Simulation summary

[PBEsol+DMFT] B4Fe3Mn (space group No. 25): Sommerfeld parameter γ = 107.60 mJ/(mol K²)
[PBEsol+DMFT] Co4Zn (space group I4/m): Sommerfeld parameter γ = 70.60 mJ/(mol K²)
[PBEsol+DMFT] α-IrV (space group No. 65): Sommerfeld parameter γ = 4.738 mJ/(mol K²)
[PBEsol+DMFT] Bi2FeSc3Ti3 (space group No. 189): Sommerfeld parameter γ = 47.727 mJ/(mol K²)
[PBEsol+DMFT] AlTi2W (space group No. 123): Sommerfeld parameter γ = 6.024 mJ/(mol K²)
[PBEsol+DMFT] L12 Pt3Ti, uniaxial [111] strain of +2%, laterally clamped: Sommerfeld parameter γ = 3.164 mJ/(mol K²)
[PBEsol+DMFT] α-titanium(II) oxide (TiO): Sommerfeld parameter γ = 1.734 mJ/(mol K²)
[PBEsol+DMFT] T′-lanthanum copper oxide (La2CuO4), +2% (001) biaxial strain (remark: doubtful: the run may have ended in a false, metastable or unconverged electronic or spin state): Sommerfeld parameter γ = 4.046 mJ/(mol K²)